Calculated properties

indium gallium oxide InGaO3 (No. 161)
functional: PBEsol
unit cell volume (hexagonal axes): 331.9 Å³
number of atoms in the cell: 30

MgCN2 (R-3m)
functional: vdW-DF
volume of the conventional unit cell (hexagonal axes, 12 atoms): 138.3 Å³

zinc-blende AlP (F-43m)
functional: SCAN
volume of the conventional unit cell: 163.5 Å³
number of atoms in the cell: 8

Ta-Nb-Mo compound TaNbMo10 (No. 12)
functional: HSE06
conventional cell volume: 378.3 Å³
number of atoms in the cell: 24

t-Se
functional: PBE+D3(BJ)
remark: doubtful: it relaxed to a cell whose proportions differ from the given one's by over 8%
cell volume (3 atoms): 73.31 Å³

Cs2K2Li3NaTe4 (No. 42)
functional: PBEsol
volume of the unit cell: 1599 Å³
number of formula units Z: 4
volume per atom: 33.32 Å³

zinc tungsten oxide ZnWO4 (No. 13)
functional: PBEsol
cell volume V: 131.6 Å³
number of formula units Z: 2

zirconium iodide ZrI (No. 166)
functional: optB86b-vdW
unit-cell volume (hexagonal axes): 346.6 Å³
number of formula units Z: 6

potassium yttrium telluride KYTe2 (No. 166)
functional: r2SCAN+rVV10
volume of the conventional unit cell (hexagonal axes): 419.4 Å³
number of atoms in the cell: 12
volume per atom: 34.95 Å³

Hf-Co-Ir compound HfCoIr (No. 74)
functional: r2SCAN
volume of the unit cell: 183.0 Å³
number of formula units Z: 4
volume per atom: 15.25 Å³

BrGaSe (No. 11)
functional: rVV10
cell volume V (6 atoms): 170.6 Å³
volume per atom: 28.43 Å³

barium lead magnesium fluoride BaPbMgF6 (No. 107)
functional: HSE06
volume of the conventional unit cell (18 atoms): 263.9 Å³
volume per atom: 14.66 Å³

Gd-Cu-Zn compound GdCuZn (No. 44)
functional: PBE
volume of the unit cell: 233.4 Å³
number of atoms in the cell: 12

Ac6PbRb2SnTe6 (No. 225)
functional: r2SCAN+rVV10
unit-cell volume (Z = 4): 2530 Å³

Sr-Ga-Sn compound SrGaSn (No. 187)
functional: r2SCAN
unit-cell volume (Z = 1): 85.95 Å³
volume per atom: 28.65 Å³

As6Ga7P (No. 160)
functional: PBE
cell volume V (hexagonal axes): 977.8 Å³
number of formula units Z: 3
volume per atom: 23.28 Å³